Within r2SCAN + spin-orbit coupling, hole carriers in dolomite-type barium titanium borate (#148) is found to have a Seebeck coefficient (1e+18 cm⁻³ doping, 900 K) of 771 uV/K, a Seebeck coefficient (1e+19 cm⁻³ doping, 900 K) of 572 uV/K, a Seebeck coefficient (1e+20 cm⁻³ doping, 900 K) of 375 uV/K and a Seebeck coefficient (1e+21 cm⁻³ doping, 900 K) of 183 uV/K.
Within HSE06 + spin-orbit coupling, hole carriers in O9 Si3 Sr1 Zr1 (#188) is found to have a Seebeck coefficient (1e+18 cm⁻³ doping, 900 K) of 794 uV/K, a Seebeck coefficient (1e+19 cm⁻³ doping, 900 K) of 596 uV/K, a Seebeck coefficient (1e+20 cm⁻³ doping, 900 K) of 397 uV/K and a Seebeck coefficient (1e+21 cm⁻³ doping, 900 K) of 198 uV/K.